Simulation summary

compound & space group & theory & result \\
\hline
TaTiC2 & P4/mmm & r²SCAN & unit-cell volume (4 atoms) 42.62 Å³ \\
C₅H₉N₃O & P2₁/c & r2SCAN+rVV10 & unit-cell volume 571.0 Å³; number of atoms in the cell 72 \\
Ge₄Ni₂Pd & R3̄m & r²SCAN & unit-cell volume (hexagonal axes) 319.0 Å³; number of formula units Z 3 \\
BN & P6̄m2 & PBE & unit-cell volume 11.90 Å³; number of formula units Z 1 \\